In<sub>2</sub>Mg<sub>2</sub>S<sub>5</sub> (space group P-3m1) by DFT (r2SCAN) → B<sub>0</sub> 31 GPa
Br<sub>3</sub>CsMn (space group P6<sub>3</sub>/mmc) by HSE06+D3 → B<sub>0</sub> 17 GPa
Mo(S<sub>1−x</sub>Te<sub>x</sub>)<sub>2</sub> (x = 0.3665) (space group P6<sub>3</sub>/mmc), randomly substituted solid solution by hybrid DFT (HSE06) → theoretical band gap 1.4 eV
Co<sub>4</sub>FeIn<sub>5</sub> (space group P4/mmm) by DFT (r2SCAN) (remark: the magnetic order is undecided) → maximum on-site magnetic moment 2.71 Bohr magnetons, magnetization 0.00 T, absolute value of the spin polarization at E<sub>F</sub> 0.00 %, energy of the lowest non-ferromagnetic order relative to the ferromagnetic state -15 meV per magnetic atom